With r²SCAN, we obtain for rhombohedral titanium(III) sulfide (space group R-3c) a unit cell volume (hexagonal axes) of 534.9 Å³ and a number of atoms in the cell of 30.

Calculations on tetragonal Mo3TaHf2 (space group P4mm) with TM yield a volume of the conventional unit cell (6 atoms) of 105.6 Å³ and a volume per atom of 17.60 Å³.

Calculations on cubic IrRuZrSc (space group F-43m) with PBEsol yield a unit cell volume (16 atoms) of 265.4 Å³.

Calculations on cubic CoFe7N2 (space group Fm-3m) with r²SCAN yield a volume of the conventional unit cell of 434.4 Å³ and a number of atoms in the cell of 40.